Computed values

Nb5Te (space group #65)
functional: DFT (r2SCAN)
density of states at the Fermi level with spin-orbit coupling: 0.62 per eV per atom